Computed values

Calculations on inverse perovskite Sm3InN with DFT (r2SCAN) yield a constant-volume heat capacity at 50 K of 52.5 J/(mol K), a constant-volume heat capacity at 100 K of 86.0 J/(mol K), a constant-volume heat capacity at 200 K of 109.0 J/(mol K), a constant-volume heat capacity at 298 K of 116.5 J/(mol K), a constant-volume heat capacity at 600 K of 122.5 J/(mol K) and a constant-volume heat capacity at 1000 K of 124.0 J/(mol K). With DFT (r2SCAN), we obtain for orthorhombic Cr5Mn in Cmmm an E_hull of 31 meV atom⁻¹, a cohesive energy Ec of 3.41 eV/atom, a DOS(EF) of 0.53 per eV per atom, a bare Sommerfeld coefficient of 7.56 mJ/(mol K²) and a density ρ of 6.53 g/cm3. With r2SCAN+U, we obtain for tetragonal AgCuPdF6 in P42nm an E_hull of 65 meV atom⁻¹, a DOS(EF) of 0.21 per eV per atom, a bare Sommerfeld coefficient of 4.41 mJ/(mol K²) and a density ρ of 5.48 g/cm3. With DFT (r2SCAN), we obtain for monoclinic Zr2Pd3Au4 in C2/m an E_hull of 10 meV atom⁻¹, a cohesive energy Ec of 4.78 eV/atom, a DOS(EF) of 0.34 per eV per atom, a bare Sommerfeld coefficient of 7.29 mJ/(mol K²), a density ρ of 13.88 g/cm3 and a formation energy E_f calculated with spin–orbit coupling (SOC) of -0.646 eV/atom. Calculations on CaIr2SiAs in P4/nmm with DFT (r2SCAN) yield an E_hull of 92 meV atom⁻¹, a cohesive energy Ec of 5.59 eV/atom, a DOS(EF) of 0.46 per eV per atom, a bare Sommerfeld coefficient of 5.40 mJ/(mol K²), a density ρ of 10.08 g/cm3 and a formation energy E_f calculated with spin–orbit coupling (SOC) of -0.804 eV/atom. Calculations on cubic NiPt in Pm-3m (double counting: fixed, bands: pbesol, kelvin: 600) with PBEsol+DMFT at 600 K with a fixed double counting, paramagnetic yield a band gap of the paramagnetic state from DMFT of 0.0 eV, a correlation-induced mass enhancement calculated with DMFT of 1.42, a DMFT electronic specific heat coefficient per formula unit of 13.4 mJ/(mol K²), a largest screened local moment along one axis from paramagnetic DMFT of 0.28 μB and a largest DMFT instantaneous on-site magnetic moment (z component) of 1.07 μB. When Pt0.5Ni0.5 (alloy, disordered fcc, Fm-3m) is measured, the band gap is 0 eV (a metal, no gap) and the Sommerfeld coefficient is 12.81 mJ/(mol K²) (polycrystal, disordered, low-temperature specific heat). With PBEsol+DMFT, we obtain for trigonal Co4Pd3Ni3 in P3m1 an electronic heat capacity coefficient of 221.5 mJ/(mol K²). With DFT (r2SCAN), we obtain for hexagonal Sc6RhSb2 in P-62m an E_hull of 13 meV atom⁻¹, a cohesive energy Ec of 4.69 eV/atom, a DOS(EF) of 0.57 per eV per atom, a bare Sommerfeld coefficient of 11.97 mJ/(mol K²), a density ρ of 5.09 g/cm3 and a formation energy E_f calculated with spin–orbit coupling (SOC) of -0.830 eV/atom. Calculations on cubic Ba2Ru2O7 in Fd-3m (at the lattice parameters of Ca2Ru2O7) with PBEsol+DMFT yield an electronic heat capacity coefficient of 22.20 mJ/(mol K²). With r2SCAN+U, we obtain for triclinic Ni9O10 in P-1 a phonon entropy at 50 K of 10 J/(mol K), a phonon entropy at 100 K of 59 J/(mol K), a phonon entropy at 200 K of 203 J/(mol K), a phonon entropy at 298 K of 338 J/(mol K), a phonon entropy at 600 K of 627 J/(mol K) and a phonon entropy at 1000 K of 861 J/(mol K). With r2SCAN+rVV10, we obtain for La2(C3H2O6)3·6H2O in R32 a constant-volume heat capacity at 50 K of 132 J/(mol K), a constant-volume heat capacity at 100 K of 281 J/(mol K), a constant-volume heat capacity at 200 K of 488 J/(mol K), a constant-volume heat capacity at 298 K of 647 J/(mol K), a constant-volume heat capacity at 600 K of 922 J/(mol K) and a constant-volume heat capacity at 1000 K of 1086 J/(mol K). Calculations on tetragonal YMoGe in P4/nmm with PBEsol+DMFT yield an electronic heat capacity coefficient of 7.620 mJ/(mol K²). With r2SCAN, harmonic, at constant volume, we obtain for orthorhombic Na4AgF5 in Immm a r2SCAN harmonic phonon heat capacity at 298 K of 228 J/(mol K). With PBEsol+DMFT, we obtain for hexagonal CoAl3 in P63/mmc (uniaxial strain ε = +2.25% along [0001]) an electronic heat capacity coefficient of 1.996 mJ/(mol K²). With PBEsol+DMFT, we obtain for tetragonal MgLaRhSi2 in I-4m2 an electronic heat capacity coefficient of 4.215 mJ/(mol K²). With DFT (r2SCAN), we obtain for monoclinic Cu2ZnSiTeS3 in Cm a constant-volume heat capacity at 50 K of 54.4 J/(mol K), a constant-volume heat capacity at 100 K of 108.8 J/(mol K), a constant-volume heat capacity at 200 K of 160.8 J/(mol K), a constant-volume heat capacity at 298 K of 179.2 J/(mol K), a constant-volume heat capacity at 600 K of 194.4 J/(mol K) and a constant-volume heat capacity at 1000 K of 197.6 J/(mol K). Calculations on alpha-Pb3V2O8 in C2 with DFT (r2SCAN) yield a phonon entropy at 50 K of 64 J/(mol K), a phonon entropy at 100 K of 144 J/(mol K), a phonon entropy at 200 K of 273 J/(mol K), a phonon entropy at 298 K of 368 J/(mol K), a phonon entropy at 600 K of 566 J/(mol K) and a phonon entropy at 1000 K of 723 J/(mol K). Experiment gives Pb3V2O8 (P21/c) a standard entropy of 354 J/(mol K) (298 K). With PBEsol+DMFT, we obtain for Zr2Ti3VO2 in Imm2 (-3.6% uniaxial strain along [010], other dimensions held) an electronic heat capacity coefficient of 14.144 mJ/(mol K²). With DFT (r2SCAN), we obtain for hexagonal Y3PtIn3Si2 in P-62m an E_hull of 80 meV atom⁻¹, a cohesive energy Ec of 4.64 eV/atom, a DOS(EF) of 0.48 per eV per atom, a bare Sommerfeld coefficient of 10.08 mJ/(mol K²), a density ρ of 7.34 g/cm3 and a formation energy E_f calculated with spin–orbit coupling (SOC) of -0.796 eV/atom. Calculations on trigonal PtCoGe(11-20) in P3m1 (slab thickness = 6.1 Å) with PBEsol+DMFT yield an electronic heat capacity coefficient of 39.87 mJ/(mol K²). Calculations on tetragonal Co4Zn in I4/m (at a pressure of 8 GPa) with PBEsol+DMFT yield an electronic heat capacity coefficient of 54.80 mJ/(mol K²). With PBEsol+DMFT, we obtain for tetragonal Ta2V2CrMn in P4mm an electronic heat capacity coefficient of 14.586 mJ/(mol K²). Calculations on Zr6RhSb2 in P-62m with DFT (r2SCAN) yield an E_hull of 0.0 meV atom⁻¹, a cohesive energy Ec of 5.70 eV/atom, a DOS(EF) of 0.63 per eV per atom, a bare Sommerfeld coefficient of 13.23 mJ/(mol K²), a density ρ of 7.58 g/cm3 and a formation energy E_f calculated with spin–orbit coupling (SOC) of -0.737 eV/atom. With PBEsol+DMFT, we obtain for tetragonal Pd5Ni in P4/mmm an electronic heat capacity coefficient of 49.296 mJ/(mol K²). Calculations on rhombohedral Y3Cu7Zn2 in R-3m with DFT (r2SCAN) yield an E_hull of 39 meV atom⁻¹, a cohesive energy Ec of 3.78 eV/atom, a DOS(EF) of 0.54 per eV per atom, a bare Sommerfeld coefficient of 15.1 mJ/(mol K²) and a density ρ of 7.29 g/cm3. With DFT (r2SCAN), we obtain for FePt5Cu4 in P4/mmm an E_hull of 31 meV atom⁻¹, a cohesive energy Ec of 5.07 eV/atom, a DOS(EF) of 0.58 per eV per atom, a bare Sommerfeld coefficient of 13.7 mJ/(mol K²), a density ρ of 15.74 g/cm3 and a formation energy E_f calculated with spin–orbit coupling (SOC) of -0.194 eV/atom. With r2SCAN+U, we obtain for rhombohedral CaBi2FeO6 in R3 a phonon entropy at 50 K of 23 J/(mol K), a phonon entropy at 100 K of 70 J/(mol K), a phonon entropy at 200 K of 167 J/(mol K), a phonon entropy at 298 K of 245 J/(mol K), a phonon entropy at 600 K of 404 J/(mol K) and a phonon entropy at 1000 K of 528 J/(mol K). With DFT (r2SCAN), we obtain for trigonal Y3GeSe2 in P-3m1 an E_hull of 54 meV atom⁻¹, a cohesive energy Ec of 5.31 eV/atom, a DOS(EF) of 0.28 per eV per atom, a bare Sommerfeld coefficient of 3.96 mJ/(mol K²) and a density ρ of 5.56 g/cm3. Calculations on B2 CoGa (biaxial ε∥ = +1%, (111) plane) with PBEsol+DMFT yield an electronic heat capacity coefficient of 3.904 mJ/(mol K²). Calculations on tetragonal HfCuBi in I4/mmm with r2SCAN+rVV10 yield an E_hull of 106 meV atom⁻¹, a cohesive energy Ec of 4.57 eV/atom, a DOS(EF) of 0.41 per eV per atom, a bare Sommerfeld coefficient of 2.91 mJ/(mol K²), a density ρ of 11.25 g/cm3 and a formation energy E_f calculated with spin–orbit coupling (SOC) of -0.093 eV/atom. Calculations on ReNb2S3Se3 in P3m1 with PBEsol+DMFT yield an electronic heat capacity coefficient of 23.517 mJ/(mol K²). Calculations on tetragonal MgHfZr2N in P4/mmm with DFT (r2SCAN) yield an E_hull of 65 meV atom⁻¹, a cohesive energy Ec of 5.62 eV/atom, a DOS(EF) of 0.54 per eV per atom, a bare Sommerfeld coefficient of 6.40 mJ/(mol K²), a density ρ of 7.28 g/cm3 and a formation energy E_f calculated with spin–orbit coupling (SOC) of -0.774 eV/atom.